Simulation summary

Q: What does r2SCAN meta-GGA give for intermetallic Sc8Cu2Ga (space group No. 12)?
A: The resistivity–mean free path product along the worst axis is 57.2 ×10⁻¹⁶ Ω m².

Q: What does DD-RSH-CAM give for N_Se in YSc2In3Se6 (yttrium scandium indium selenide) (space group No. 12) (Wyckoff position 8j (0.24, 0.17, 0.21))?
A: The acceptor level (1−/0) above E_v is 0.00 eV and the acceptor level (1−/0) below E_c is 0.76 eV.

Q: What does r2SCAN+rVV10 give for cubic BAs (space group No. 216) (temperature: 300)?
A: The c-axis κ_lat at 300 K from first-principles Boltzmann transport (r²SCAN) is 1427.65 W/mK.
When it is measured, the thermal conductivity is 1300 W/(m K) (cubic).

Task: estimate the r2SCAN meta-GGA result for AgS2 (space group Pa-3).
Answer: unit-cell edge length a 6.196 Å

Q: What does r2SCAN+rVV10 give for C4H8N2O4 (space group Pbca)?
A: The E above hull is 172 meV per atom, the cohesive energy is 4.50 eV atom⁻¹ and the volumetric mass density is 1.71 g/cc.

Q: What does r2SCAN meta-GGA give for the (100) Heusler MnNi2Sb surface (top layer a half layer of Ni, then MnSb)?
A: The on-site magnetic moment μ of the outermost Mn atoms is 3.82 μB.

Task: estimate the MACE-MPA-0 (machine-learned potential) result for intermetallic HfNbCr4 (space group No. 216).
Answer: E_f -0.10 eV atom⁻¹

Q: What does r2SCAN meta-GGA give for CaAl2ThO6 (calcium aluminum thorium oxide) (space group No. 31)?
A: The electron self-trapping energy is 0.81 eV and the self-trapped electron level depth is 1.78 eV.

Q: What does HSE06 + spin-orbit coupling give for CB electrons in ordered Ga0.5Al0.5N (space group No. 156)?
A: The peak τ-scaled power factor σS²/τ at 300 K is 2.1 ×10¹⁰ W/(m K² s), the peak τ-scaled power factor σS²/τ at 600 K is 5.7 ×10¹⁰ W/(m K² s) and the peak τ-scaled power factor σS²/τ at 900 K is 10 ×10¹⁰ W/(m K² s).

Task: estimate the DD-RSH-CAM result for C_O in Ag2GeO3 (space group No. 19) (site at 0.19 0.64 0.71, multiplicity 4, Wyckoff letter a).
Answer: transition level (0/2+) above E_v 0.99 eV, transition level (0/2+) below E_c 1.11 eV, acceptor level (1−/0) above E_v 1.95 eV and acceptor level (1−/0) below E_c 0.15 eV

Task: estimate the TPSS result for ZrAuGe2 (zirconium gold germanide) (space group No. 123).
Answer: E_f -0.47 eV atom⁻¹

Q: What does r2SCAN with HSE06 band edges give for Mn on Zr's site in Ba3Zr2O7 (space group I4/mmm) (remark: further charges may be stable)?
A: The number of unpaired electrons (q = 0) is 3, the number of unpaired electrons (q = -1) is 4 and the number of unpaired electrons (q = -2) is 5.

Q: What does HSEsol give for CrF3 (chromium fluoride) (space group No. 167)?
A: The theoretical E_g (direct) is 5.13 eV.

Q: What does r2SCAN+D4 give for AsSe (space group Pbcn)?
A: The volumetric mass density is 5.16 g/cc and the energy relative to competing phases is 18 meV per atom.
In experiments on AsSe (monoclinic, P21/c), the density is 4.811 g/cm³.

Task: estimate the r2SCAN+rVV10 result for HfRb2I4Br2 (space group No. 139).
Answer: average partial charge on rubidium by Bader partitioning 0.86 e, average partial charge on hafnium by Bader partitioning 2.18 e, average partial charge on iodine by Bader partitioning -0.64 e and average partial charge on bromine by Bader partitioning -0.67 e

Task: estimate the r2SCAN meta-GGA result for intermetallic Ti2Pt3Zn2 (space group No. 166).
Answer: theoretical E_g (with SOC) 0.00 eV